Simulation summary

Y2Ni3 (Cmce) | r²SCAN+rVV10 | unit cell volume (Z = 4): 341.9 Å³
In4 P3 Sb1 (P-43m) | LDA | unit cell volume: 214.2 Å³ | number of atoms in the cell: 8
Au1 Ga3 Sc2 (P3m1) | r²SCAN+SOC | unit cell volume (6 atoms): 109.4 Å³
barium hexafluoridorhodate(IV) (BaRhF6) (R-3m) | SevenNet-0 (machine-learned potential) | unit cell volume (hexagonal axes, Z = 3): 365.5 Å³
CrB-type strontium monosilicide (Cmcm) | PET-OMAD-S (machine-learned potential) | unit cell volume: 213.7 Å³ | number of atoms in the cell: 8
Cu2 In1 Rh1 (P4/mmm) | GGA-PBEsol | unit cell volume: 55.86 Å³ | number of atoms in the cell: 4
La7 Pd3 (P6_3mc) | MACE-MPA-0 (machine-learned potential) | unit cell volume: 621.1 Å³ | number of atoms in the cell: 20
Ga2 Pd1 Sr1 Zn1 (I-4m2) | vdW-DF-cx | unit cell volume: 199.8 Å³ | number of formula units Z: 2 | volume per atom: 19.98 Å³
InAlP2 (P-4m2) | rVV10 | unit cell volume: 189.9 Å³ | number of formula units Z: 2
Ni3Pb2S2 (R-3m) | SevenNet-l3i5 (machine-learned potential) | unit cell volume (hexagonal axes): 383.2 Å³ | number of formula units Z: 3
Be3 Ga1 (P-6m2) | r²SCAN | unit cell volume: 44.27 Å³ | number of atoms in the cell: 4 | volume per atom: 11.07 Å³
Co1 Ni4 Pt1 W6 (Amm2) | HSE | unit cell volume (24 atoms): 320.1 Å³ | volume per atom: 13.34 Å³
sulfurous anhydride (SO2) (P2_12_12_1) | HSE06+D3 (remark: doubtful: two programs disagree under rVV10) | unit cell volume (Z = 4): 226.1 Å³
Hg2 S6 Sn1 Zn3 (C2) | GGA-PBEsol | unit cell volume: 444.0 Å³ | number of formula units Z: 2 | volume per atom: 18.50 Å³
Al2 Ni2 Ti1 (R3m) | MACE-MPA-0 (machine-learned potential) | unit cell volume (hexagonal axes, Z = 3): 200.4 Å³ | volume per atom: 13.36 Å³
paraelectric lithium metatantalate | GGA-PBEsol | unit cell volume (hexagonal axes): 317.9 Å³ | number of atoms in the cell: 30